[DFT (PBEsol)] cubic cobalt disulfide (#205): unit cell volume (12 atoms) = 157.8 Å³
[PET-OMAD-S (machine-learned potential)] trigonal Sb₃In₂ (#164) (remark: doubtful: it relaxed to a cell whose proportions differ from the given one's by over 8%): unit cell volume (5 atoms) = 143.6 Å³
[PET-MAD-S 1.6 (machine-learned potential)] rhombohedral ordered MgS₀.₈Te₀.₂ (#160): unit cell volume (hexagonal axes, 30 atoms) = 737.9 Å³
[DFT (PBEsol)] ScSi2NbO8 (I-4m2): unit cell volume (Z = 2) = 248.7 Å³
[DFT (PBEsol)] orthorhombic manganese aluminum (#63): unit cell volume (8 atoms) = 104.9 Å³, volume per atom = 13.12 Å³
[spline MEAM (force field)] Ti (Fm-3m): unit cell volume = 71.30 Å³, number of atoms in the cell = 4
[r2SCAN+rVV10] hexagonal Cs₃Zr₂I₉ (#194): unit cell volume = 1184 Å³, number of atoms in the cell = 28
[rVV10] monoclinic C₆H₄BrNO₃ (#14): unit cell volume = 702.1 Å³, number of atoms in the cell = 60